[GGA-PBEsol] GaInS2 (space group C2/c, monoclinic): formation energy per atom = -0.6 eV per atom
[r²SCAN] K3NaO (space group Pm-3m): volume = 34 Å³/atom
[r²SCAN] RbSmO2 (space group R-3m): average second-order on-site IFC of Rb atoms = 48 N/m, average second-order on-site IFC of Sm atoms = 211 N/m, average second-order on-site IFC of O atoms = 114 N/m
[PET-OMAD-S+D3(BJ) (machine-learned potential)] BeCdHgSe3 (space group Cm): lowest Γ-point phonon frequency excluding acoustic modes (imaginary reported as negative) = 28.22 1/cm, lattice thermal conductivity at 300 K, averaged over x, y and z = 1.657 W m⁻¹ K⁻¹, directionally averaged lattice thermal conductivity at 300 K without isotope scattering = 1.671 W m⁻¹ K⁻¹
[r²SCAN] CaYPd6 (space group P4/mmm): C11 = 147 GPa, C12 = 108 GPa, C13 = 106 GPa, C33 = 146 GPa, C44 = 61.4 GPa, C66 = 60.9 GPa
[r²SCAN] cubic AlF3: calculated lowest direct bandgap = 9.52 eV [experiment: AlF3 (R-3c): band gap = 11.0 eV (approximate value)]
[r²SCAN] SnPt7P2 (space group I4/mmm, tetragonal): interband contribution to ε2 at 3 eV = 16, interband contribution to ε2 at 5 eV = 8.2
[GW (G₀W₀@PBE)] Ca3SrSe4 (space group Pm-3m, cubic): calculated energy band gap = 3.5 eV
[r²SCAN] Co2MgGe2 (space group I4/mmm, tetragonal): CIELAB lightness L* = 70, a* coordinate in CIELAB color space = 11, yellowness (b*) = 0.00, chroma in the CIE L*a*b* colour space = 11
[HSE] LiTbO2 (space group Pnma) (remark: 4f levels left out): calculated energy band gap = 6.2 eV
[r²SCAN] Au2NiSi (space group I4/mmm, tetragonal): electronic density of states near the Fermi level (within about 0.2 eV) = 0.513 states/eV per atom, average electron speed at the Fermi level = 6.038 10⁵ m/s
[r2SCAN with HSE06 band edges] FeSe2 (space group Pa-3, cubic), point defect I_{Se}: (+/0) charge transition level above the VBM = 1.57 eV, (+/0) charge transition level below the CBM = 0.01 eV